GFN1-xTB (tight binding) gives SnGe (P63mc) a cell volume of 113.1 Å³ and a number of formula units Z of 2.